DFT results

Compound & Space group & Method & Result \\
\hline
MnFeNiSi & F-43m & r2SCAN & L* (CIELAB colour) 77; colour parameter a* -2; CIELAB b* 8; CIELAB chroma 9 \\
Ca3Mg3Zn8 & Immm & r2SCAN & L* (CIELAB colour) 88; colour parameter a* 2; CIELAB b* 5; CIELAB chroma 5 \\
InCo$_{2}$Y$_{2}$ & Immm, orthorhombic & r2SCAN & L* (CIELAB colour) 77; colour parameter a* 1; CIELAB b* -1; CIELAB chroma 2 \\
Ga$_{2}$Au$_{3}$Mg$_{2}$ & C2/m, monoclinic & r2SCAN & L* (CIELAB colour) 82; colour parameter a* 2; CIELAB b* -4; CIELAB chroma 4 \\
GaCr2O6 & P42/mnm & r2SCAN+U & L* (CIELAB colour) 38; colour parameter a* 17; CIELAB b* -13; CIELAB chroma 21 \\
AlGa$_{9}$Zn$_{2}$ & P4/mmm, tetragonal & r2SCAN & L* (CIELAB colour) 96; colour parameter a* -1; CIELAB b* -1; CIELAB chroma 1 \\
La3SeS3 & R-3 & r2SCAN+rVV10 & L* (CIELAB colour) 50; colour parameter a* -1; CIELAB b* -6; CIELAB chroma 6 \\
Zr4SiAs & P4/mcc & r2SCAN & L* (CIELAB colour) 77; colour parameter a* 3; CIELAB b* 3; CIELAB chroma 5 \\
CrNi2Si3 & Pmc21 & r2SCAN & L* (CIELAB colour) 73; colour parameter a* 0.00; CIELAB b* 2; CIELAB chroma 2 \\
Ir$_{2}$Ni$_{3}$ & R$\bar{3}$m, rhombohedral & r2SCAN & L* (CIELAB colour) 87; colour parameter a* 1; CIELAB chroma 1 \\
Sn$_{3}$Rh$_{7}$B$_{2}$ & Cmmm, orthorhombic & r2SCAN & L* (CIELAB colour) 80; colour parameter a* 2; CIELAB b* 6; CIELAB chroma 6 \\
InIrNiMg & F$\bar{4}$3m, cubic & r2SCAN & L* (CIELAB colour) 80; colour parameter a* 0.00; CIELAB b* 7; CIELAB chroma 7 \\
AlZr$_{4}$C$_{2}$S & P$\bar{6}$m2, hexagonal & r2SCAN & L* (CIELAB colour) 71; colour parameter a* 2; CIELAB b* 0.00; CIELAB chroma 2 \\
Zn$_{3}$Mg$_{5}$ & P6$_{3}$/mcm, hexagonal & r2SCAN & L* (CIELAB colour) 95; colour parameter a* 0.00; CIELAB b* 0.00; CIELAB chroma 0.00 \\
Ni$_{4}$YCaSi$_{4}$ & P4/mmm, tetragonal & r2SCAN & L* (CIELAB colour) 71; colour parameter a* 7; CIELAB b* 4; CIELAB chroma 8 \\
Ag$_{8}$Y$_{3}$ & C2/m, monoclinic & r2SCAN & L* (CIELAB colour) 79; colour parameter a* -1; CIELAB b* 6; CIELAB chroma 6 \\
Ir$_{2}$Ca$_{8}$Sr & C2/m, monoclinic & r2SCAN & L* (CIELAB colour) 77; colour parameter a* 2; CIELAB b* 4; CIELAB chroma 4 \\
Ga$_{6}$IrRh$_{5}$ & Immm, orthorhombic & r2SCAN & L* (CIELAB colour) 74; colour parameter a* -3; CIELAB b* -1; CIELAB chroma 3 \\
CaMnPdAs2 & I-4m2 & r2SCAN & L* (CIELAB colour) 69; colour parameter a* 3; CIELAB b* -1; CIELAB chroma 3 \\
InAg$_{2}$Ca$_{3}$ & P4/mmm, tetragonal & r2SCAN & L* (CIELAB colour) 78; colour parameter a* 8; CIELAB b* 4; CIELAB chroma 9 \\
Cu$_{5}$Pt & C2/m, monoclinic & r2SCAN & L* (CIELAB colour) 83; colour parameter a* 1; CIELAB b* 5; CIELAB chroma 5 \\
BiRhMg$_{2}$ & P4/mmm, tetragonal & r2SCAN & L* (CIELAB colour) 85; colour parameter a* 3; CIELAB b* 5; CIELAB chroma 5 \\
Zn$_{5}$Pt$_{6}$Ge & Immm, orthorhombic & r2SCAN & L* (CIELAB colour) 79; colour parameter a* 3; CIELAB b* 10; CIELAB chroma 10 \\
Sn$_{2}$AlY$_{2}$ & Immm, orthorhombic & r2SCAN & L* (CIELAB colour) 76; colour parameter a* 2; CIELAB b* 0.00; CIELAB chroma 2 \\